Simulation summary

crystal, space group, system, functional, remark, result
hexagonal Mn3 Ti2 Zr3, P6/mmm, -, "PET-OMat, harmonic, at constant volume, on a structure that the potential relaxed and DFT didn't", -, MLIP harmonic CV(298 K) 187.2 J/(mol K)
orthorhombic Au3 O2 Rb5, Pbam, -, r2SCAN+rVV10, -, 50 K vibrational entropy 128 J/(mol K); 100 K vibrational entropy 249 J/(mol K); 200 K vibrational entropy 396 J/(mol K); 298 K vibrational entropy 488 J/(mol K); 600 K vibrational entropy 657 J/(mol K); 1000 K vibrational entropy 783 J/(mol K)
orthorhombic Ni1 Pd3 Sb2, Ibam, -, r2SCAN, -, hull distance 64 meV/atom; cohesive energy 3.99 eV/atom; density of states at the Fermi level 0.66 per eV per atom; band value of the electronic specific heat coefficient 9.36 mJ/(mol K²); density ρ 9.98 g/cm³; formation energy with SOC -0.312 eV/atom
NbVCo, Amm2, -, r2SCAN, -, hull distance 21 meV/atom; cohesive energy 5.39 eV/atom; density of states at the Fermi level 0.86 per eV per atom; band value of the electronic specific heat coefficient 6.06 mJ/(mol K²); density ρ 8.06 g/cm³
tetragonal Ni1 Pd5 Se1, P4/mmm, -, r2SCAN, -, hull distance 39 meV/atom; cohesive energy 4.05 eV/atom; density of states at the Fermi level 0.42 per eV per atom; band value of the electronic specific heat coefficient 6.93 mJ/(mol K²); density ρ 10.21 g/cm³
ScMoFe, Imma, -, PBEsol+DMFT, -, linear specific heat coefficient γ 14.106 mJ/(mol K²)
monoclinic Na1 Te6 Tl3 U2, C2/m, -, r2SCAN+rVV10, -, hull distance 0.0 meV/atom; cohesive energy 3.74 eV/atom; density of states at the Fermi level 0.18 per eV per atom; band value of the electronic specific heat coefficient 5.2 mJ/(mol K²); density ρ 7.47 g/cm³; formation energy with SOC -0.777 eV/atom
cubic HfS2 (hafnium disulphide), Fd-3m, -, PBEsol, -, coefficient of linear expansion at room temperature averaged over the three principal axes 9.504 ppm/°C; Grüneisen parameter at room temperature 0.770; Cp(300 K) 68.31 J/(mol K); S at 298.15 K 90.09 J/(mol K)
cubic Mg2 Sr1, Fd-3m, -, r2SCAN, -, hull distance 0.0 meV/atom; cohesive energy 1.85 eV/atom; density of states at the Fermi level 0.79 per eV per atom; band value of the electronic specific heat coefficient 5.58 mJ/(mol K²); density ρ 2.40 g/cm³
orthorhombic Eu3 Ge5, Cmcm, -, r2SCAN, -, hull distance 0.0 meV/atom; cohesive energy 3.91 eV/atom; density of states at the Fermi level 0.53 per eV per atom; band value of the electronic specific heat coefficient 10.00 mJ/(mol K²); density ρ 7.30 g/cm³
tetragonal In1 Mo1 Pd6, P4/mmm, -, r2SCAN, -, hull distance 28 meV/atom; cohesive energy 4.34 eV/atom; density of states at the Fermi level 0.43 per eV per atom; band value of the electronic specific heat coefficient 8.24 mJ/(mol K²); density ρ 11.42 g/cm³
cubic Hf6 Sb1 Sn1, Pm-3, -, r2SCAN, -, hull distance 97 meV/atom; cohesive energy 5.76 eV/atom; density of states at the Fermi level 1.17 per eV per atom; band value of the electronic specific heat coefficient 22.08 mJ/(mol K²); density ρ 12.67 g/cm³; formation energy with SOC -0.266 eV/atom
VBO4, P3121, element: V, harmonic phonons in HSE06 (as a correction to r2SCAN's), -, "ω_upper/ω_lower of the lowest phonon gap (HSE06, 1 if none) 1.4; harmonic ZPVE at the HSE06 level 100.7 meV/atom; S_vib (298 K, HSE06) 87.0 J/(mol K); CV (298 K, harmonic, HSE06) 90.0 J/(mol K); average vibrational frequency of V (HSE06) 447 cm⁻¹; average force constant of vanadium (HSE06) 880 N/m"
tetragonal Ge2 Pd1 Zr2, P4/mbm, -, r2SCAN, -, hull distance 89 meV/atom; cohesive energy 5.48 eV/atom; density of states at the Fermi level 0.54 per eV per atom; band value of the electronic specific heat coefficient 6.35 mJ/(mol K²); density ρ 8.07 g/cm³
orthorhombic Al3 Ga8 La3, Immm, -, r2SCAN, -, hull distance 44 meV/atom; cohesive energy 3.78 eV/atom; density of states at the Fermi level 0.27 per eV per atom; band value of the electronic specific heat coefficient 9.1 mJ/(mol K²); density ρ 6.16 g/cm³
tetragonal La3 Zn2, P4/mmm, -, r2SCAN, -, hull distance 6 meV/atom; cohesive energy 3.22 eV/atom; density of states at the Fermi level 0.94 per eV per atom; band value of the electronic specific heat coefficient 11.05 mJ/(mol K²); density ρ 6.37 g/cm³
cubic Ir1 Tc1 Ti2, Fm-3m, "double counting: fixed, bands: r2scan, kelvin: 600", r2SCAN+DMFT at 600 K with a fixed double counting, -, magnetic-ion share of the DMFT DOS at the gap edge where that share is smaller (0 if gapless or if a wide band sets the gap) 0.00 %; electronic heat capacity coefficient by DMFT 2.0 mJ/(mol K²)
Ba4Zn2Ga, R-3m, -, r2SCAN, -, hull distance 65 meV/atom; cohesive energy 2.19 eV/atom; density of states at the Fermi level 0.80 per eV per atom; band value of the electronic specific heat coefficient 13.09 mJ/(mol K²); density ρ 4.55 g/cm³
monoclinic Mo1 N3 Pu1, P2_1/m, -, r2SCAN, -, hull distance 31 meV/atom; cohesive energy 5.63 eV/atom; density of states at the Fermi level 0.13 per eV per atom; band value of the electronic specific heat coefficient 1.50 mJ/(mol K²); density ρ 8.37 g/cm³; formation energy with SOC -0.984 eV/atom
tetragonal Al2 Cu1 Fe1 Ir2 Zr2, P-4m2, -, r2SCAN, -, hull distance 77 meV/atom; cohesive energy 5.86 eV/atom; density of states at the Fermi level 0.53 per eV per atom; band value of the electronic specific heat coefficient 10.00 mJ/(mol K²); density ρ 9.98 g/cm³; formation energy with SOC -0.685 eV/atom
cubic Nb1 Rh1 Ru1 Sc1, F-43m, -, r2SCAN, -, hull distance 104 meV/atom; cohesive energy 6.14 eV/atom; density of states at the Fermi level 0.77 per eV per atom; band value of the electronic specific heat coefficient 7.24 mJ/(mol K²); density ρ 8.83 g/cm³
Bi-alloyed Pd5In3 (Bi site fraction 5/12 on the In sublattice), -, -, r2SCAN, it fails the test of stability, volumetric change from elements to compound -14.00 %; enthalpy of formation -0.4248 eV/atom; energy above competing phases 0.0588 eV/atom
Fe4CoB2P, I4/mcm, -, r2SCAN, -, hull distance 59 meV/atom; cohesive energy 5.16 eV/atom; density of states at the Fermi level 0.79 per eV per atom; band value of the electronic specific heat coefficient 14.88 mJ/(mol K²); density ρ 7.35 g/cm³
orthorhombic Au9 Ca2 Ga3, C222, -, r2SCAN, -, hull distance 41 meV/atom; cohesive energy 3.55 eV/atom; density of states at the Fermi level 0.28 per eV per atom; band value of the electronic specific heat coefficient 9.4 mJ/(mol K²); density ρ 12.97 g/cm³; formation energy with SOC -0.446 eV/atom